1. LaMg (#227): DFT-r2SCAN largest site-resolved magnetic moment 0.51 Bohr magnetons, magnetic polarization J 0.19 T, absolute DOS spin polarization at EF 83 %, energy of the lowest non-ferromagnetic order relative to the ferromagnetic state 50 meV per magnetic atom
2. rock-salt LaS (Fm-3m), -0.8% biaxial strain in the (001) plane: DFT-PBEsol ρλ perpendicular to the c-axis 10.69 10⁻¹⁶ Ω m², ρ0λ along c 11.10 10⁻¹⁶ Ω m², strain energy Es 2.422 meV per atom, mean in-plane stress σ∥ (positive = tensile) -2.039 GPa
3. Bi4GeTe6S (#164): HSE06 with spin-orbit coupling valley splitting Δv of the valence band edge at the HSE06 level 0.000 meV
4. NaMn2SbTe (#129): r²SCAN+rVV10 largest site-resolved magnetic moment 4.16 Bohr magnetons, magnetic polarization J 0.00 T, energy of the lowest non-ferromagnetic order relative to the ferromagnetic state -351 meV per magnetic atom